With r²SCAN shifted to the HSE06 gap, we obtain for Cd1 La2 O2 Se2 [P4_2/nmc] a n_∞ of 2.39, an ε_inf of 5.70, a refractive index n (λ = 589 nm) of 2.52, a long-wavelength birefringence of 0.031, a double refraction for 589 nm light of 0.046 and an Abbe no. of 13.